crystal; symmetry; case; method; remark; result
Ca₃RhAg₂; No. 65; -; r²SCAN; -; "imaginary part of the dielectric constant due to interband transitions at 3 eV 4.0; imaginary part of the dielectric constant due to interband transitions at 5 eV 5.0"
NaCrSeS; No. 160; -; r²SCAN shifted to the HSE06 gap; -; "n(E ⊥ c) at 589 nm 3.20; refractive index at 589 nm for light polarized along c 2.75"
CaMg₂MnSe₄; No. 139; at a temperature of 300 K; r²SCAN; -; "cutoff frequency for 50% of the phonon heat transport in 100 nm grains 73 1/cm; cutoff frequency for 90% of the phonon heat transport in 100 nm grains 174 1/cm"
LaCrS₃; No. 148; -; GGA-PBEsol; -; enthalpy of formation -1.43 eV atom⁻¹
holmium chromate; No. 98; -; r²SCAN+U; 4f levels left out; "convex hull distance ΔE_hull 0.0 meV/atom; density ρ 6.00 g/cm^3; non-4f contribution to the total magnetic moment 1 μB per formula unit"
Ca6Sb2PS; P21/c; -; r²SCAN+rVV10; -; "S 3p PDOS per atom integrated over occupied states 5.4; E_F-referenced center of mass of the occupied S 3p partial DOS -4.77 eV"
SbO₂F; No. 52; -; r²SCAN; -; "Sb 5s PDOS per atom integrated over occupied states 0.7; occupied Sb 5s band centre relative to the VBM -7.81 eV; Sb 5p PDOS per atom integrated over occupied states 1.0; occupied Sb 5p band centre relative to the VBM -4.29 eV; O 2p PDOS per atom integrated over occupied states 4.9; occupied O 2p band centre relative to the VBM -1.83 eV"
Sc3Rh4Ge; P4/mmm; -; r²SCAN; -; "hyperbolic window width 0.00 eV; average interband dielectric loss factor ε″ over the 800–2500 nm band 33"
MoIr₂Si₃; No. 26; -; r²SCAN; -; "imaginary part of the dielectric constant due to interband transitions at 0.5 eV 51; imaginary part of the dielectric constant due to interband transitions at 0.75 eV 41; imaginary part of the dielectric constant due to interband transitions at 1 eV 26; imaginary part of the dielectric constant due to interband transitions at 1.25 eV 20; imaginary part of the dielectric constant due to interband transitions at 1.5 eV 17; imaginary part of the dielectric constant due to interband transitions at 2 eV 13"
Ag₇TlSe; No. 129; -; r²SCAN+rVV10; -; enthalpy of formation -0.09 eV atom⁻¹
Rb2Na2TeSe; P4mm; -; r²SCAN+rVV10 shifted to the HSE06 gap; -; "RI (long-wavelength limit) 1.99; high-frequency relative permittivity 3.94; refractive index at 589 nm 2.10; long-wavelength refractive-index anisotropy 0.027; optical anisotropy Δn (589 nm) 0.032; constringence 10"
molybdenum disulfide monolayer supported on tantalum diselenide; -; -; r²SCAN+rVV10; -; "unrelaxed W_sep 0.301 J/m²; monolayer–substrate separation 3.372 angstrom; WF of the contact 5.624 eV; vacuum level (VL) shift due to the added sheet -0.066 eV"